| Formula | Symmetry | Theory | Vibrational entropy (50 K) [J/(mol K)] | Vibrational entropy (100 K) [J/(mol K)] | Vibrational entropy (200 K) [J/(mol K)] | Vibrational entropy (298 K) [J/(mol K)] | Vibrational entropy (600 K) [J/(mol K)] | Vibrational entropy (1000 K) [J/(mol K)] | measured |
|---|---|---|---|---|---|---|---|---|---|
| In3AgP2Te2 | P-4m2, No. 115 | r2SCAN+rVV10 | 62.4 | 136.8 | 245.6 | 318.4 | 453.6 | 554.4 | - |
| YAgOTe | P4/nmm | r²SCAN | 22.4 | 57.6 | 108.4 | 143.2 | 209.6 | 259.6 | - |
| Ti3NiS6 | R-3, No. 148 | r²SCAN | 14 | 62 | 171 | 255 | 419 | 544 | - |
| Ni8Ge | I4/mmm | r²SCAN | 11.7 | 62.1 | 171.0 | 250.2 | 400.5 | 513.0 | - |
| AuAsSe | Cm, No. 8 | r2SCAN+rVV10 | 19.5 | 48.0 | 90.9 | 118.8 | 169.8 | 207.6 | - |
| Ca3YAs3 | P213 | r²SCAN | 23.1 | 81.9 | 179.2 | 243.6 | 362.6 | 451.5 | - |
| GaHf5Sb3 | P6_3/mcm, No. 193 | r²SCAN | 41.4 | 129.6 | 261.0 | 345.6 | 498.6 | 612.9 | - |
| spinel cadmium thiochromite (CdCr2S4) | - | r²SCAN | 13.3 | 48.3 | 123.2 | 181.3 | 295.4 | 382.9 | - |
| thallous thiocyanate (TlSCN) | Pbcm, No. 57 | r²SCAN | 39.6 | 76.4 | 122.0 | 152.4 | 211.2 | 258.0 | standard entropy = 163 J/(mol K) (298 K) |
| Ir6Sr4O19 | I23, No. 197 | r²SCAN | 55 | 177 | 418 | 621 | 1056 | 1409 | - |
| hexagonal Tb(OH)3 | P63/m | r²SCAN | 7.0 | 24.5 | 67.9 | 106.4 | 193.9 | 266.7 | standard entropy = 128.37 J/(mol K) (hexagonal, 298 K) |
| Be2La2GeO7 | P-42_1m, No. 113 | r²SCAN | 11 | 48 | 131 | 206 | 378 | 521 | - |